First-principles data

ordered SrAuSb$_{0.5}$P$_{0.5}$ (P$\bar{6}$m2), 121Sb Mössbauer spectrum by r2SCAN+rVV10 -> δ(Sb) relative to InSb 1.75 mm/s, e²qQ for Sb 6.27 mm/s, electric field gradient V$_{zz}$ at Sb -14.3 ×10²¹ V/m², η$_Q$(Sb) 0.00
Ba3Pd9SbP2 (P-3m1), 121Sb Mössbauer spectrum by r²SCAN -> δ(Sb) relative to InSb 2.66 mm/s, e²qQ for Sb 4.56 mm/s, electric field gradient V$_{zz}$ at Sb -10.4 ×10²¹ V/m², η$_Q$(Sb) 0.00
RhSbAs (P2$_1$/c), 121Sb Mössbauer spectrum by r²SCAN -> δ(Sb) relative to InSb -0.26 mm/s, e²qQ for Sb 5.14 mm/s, electric field gradient V$_{zz}$ at Sb -11.7 ×10²¹ V/m², η$_Q$(Sb) 0.96
ZrNbSb (Pnma), 121Sb Mössbauer spectrum by r²SCAN -> δ(Sb) relative to InSb 2.56 mm/s, e²qQ for Sb -1.97 mm/s, electric field gradient V$_{zz}$ at Sb 4.49 ×10²¹ V/m², η$_Q$(Sb) 0.32
La5Si2Sb (I4/mcm), 121Sb Mössbauer spectrum by r²SCAN -> δ(Sb) relative to InSb 1.41 mm/s, e²qQ for Sb -2.18 mm/s, electric field gradient V$_{zz}$ at Sb 4.97 ×10²¹ V/m², η$_Q$(Sb) 0.00
SrPtSb (P6$_3$/mmc), 121Sb Mössbauer spectrum by r2SCAN+rVV10 -> δ(Sb) relative to InSb 1.70 mm/s, e²qQ for Sb 3.14 mm/s, electric field gradient V$_{zz}$ at Sb -7.16 ×10²¹ V/m², η$_Q$(Sb) 0.00
CsSb(AsO$_4$)$_2$ (P$\bar{3}$), 121Sb Mössbauer spectrum by r²SCAN -> δ(Sb) relative to InSb 8.79 mm/s, e²qQ for Sb 0.41 mm/s, electric field gradient V$_{zz}$ at Sb -0.93 ×10²¹ V/m², η$_Q$(Sb) 0.00
Ti$_6$GaSb$_2$ (P$\bar{6}$2m), 121Sb Mössbauer spectrum by r²SCAN -> δ(Sb) relative to InSb 2.21 mm/s, e²qQ for Sb -2.38 mm/s, electric field gradient V$_{zz}$ at Sb 5.43 ×10²¹ V/m², η$_Q$(Sb) 0.00
Sc$_4$GeSbTe$_2$ (P2/m), 121Sb Mössbauer spectrum by r²SCAN -> δ(Sb) relative to InSb 1.48 mm/s, e²qQ for Sb 0.33 mm/s, electric field gradient V$_{zz}$ at Sb -0.74 ×10²¹ V/m², η$_Q$(Sb) 0.53
Tl$_3$NpSb$_2$Se$_6$ (C2/m), 121Sb Mössbauer spectrum by r2SCAN+rVV10 -> δ(Sb) relative to InSb -7.85 mm/s, e²qQ for Sb 1.24 mm/s, electric field gradient V$_{zz}$ at Sb -2.82 ×10²¹ V/m²
Zr5ZnSb3 (P63/mcm), 121Sb Mössbauer spectrum by r²SCAN -> δ(Sb) relative to InSb 1.99 mm/s, e²qQ for Sb 2.49 mm/s, electric field gradient V$_{zz}$ at Sb -5.68 ×10²¹ V/m², η$_Q$(Sb) 0.80
Ba$_7$AgSb$_2$O$_2$ (I4/mmm), 121Sb Mössbauer spectrum by r2SCAN+rVV10 -> δ(Sb) relative to InSb 1.21 mm/s, e²qQ for Sb 2.48 mm/s, electric field gradient V$_{zz}$ at Sb -5.65 ×10²¹ V/m², η$_Q$(Sb) 0.07
Pd$_8$AuSb$_2$ (C2/m), 121Sb Mössbauer spectrum by r²SCAN -> δ(Sb) relative to InSb 1.13 mm/s, e²qQ for Sb 3.87 mm/s, electric field gradient V$_{zz}$ at Sb -8.82 ×10²¹ V/m², η$_Q$(Sb) 0.85
Ag$_2$SbTeSe$_2$ (Cmc2$_1$), 121Sb Mössbauer spectrum by r2SCAN+rVV10 -> δ(Sb) relative to InSb -3.49 mm/s, e²qQ for Sb 3.39 mm/s, electric field gradient V$_{zz}$ at Sb -7.74 ×10²¹ V/m², η$_Q$(Sb) 0.07
NaMgSbCl$_6$ (P$\bar{3}$1c), 121Sb Mössbauer spectrum by r2SCAN+rVV10 -> δ(Sb) relative to InSb -10.94 mm/s, e²qQ for Sb -0.54 mm/s, electric field gradient V$_{zz}$ at Sb 1.23 ×10²¹ V/m², η$_Q$(Sb) 0.00
Cs$_3$Sb$_2$Br$_3$Cl$_6$ (P$\bar{3}$m1), 121Sb Mössbauer spectrum by r2SCAN+rVV10 -> δ(Sb) relative to InSb -8.98 mm/s, e²qQ for Sb 2.40 mm/s, electric field gradient V$_{zz}$ at Sb -5.47 ×10²¹ V/m², η$_Q$(Sb) 0.00
Ni$_9$InSb$_2$ (P4/mmm), 121Sb Mössbauer spectrum by r²SCAN -> δ(Sb) relative to InSb 2.91 mm/s, e²qQ for Sb -0.07 mm/s, electric field gradient V$_{zz}$ at Sb 0.171 ×10²¹ V/m², η$_Q$(Sb) 0.00
Hf$_6$MnSb$_2$ (P$\bar{6}$2m), 121Sb Mössbauer spectrum by r²SCAN -> δ(Sb) relative to InSb 2.38 mm/s, e²qQ for Sb 0.25 mm/s, electric field gradient V$_{zz}$ at Sb -0.58 ×10²¹ V/m², η$_Q$(Sb) 0.29